First-principles data

tetragonal TaAs2 (No. 139) was studied in PET-MAD-S 1.6 (machine-learned potential), where its cell volume V equals 100.0 Å³ and its number of atoms in the cell equals 6.
Within r²SCAN+rVV10, tetragonal B2SO6 (No. 121) is found to have a volume of the conventional unit cell of 431.6 Å³ and a number of formula units Z of 4.
Within r²SCAN+rVV10, TiNbN2 (P4/mmm) is found to have a unit cell volume (4 atoms) of 40.40 Å³.
CdSiO3 (P21/c) was studied in r²SCAN+D4, where its conventional cell volume equals 756.6 Å³ and its number of formula units Z equals 12.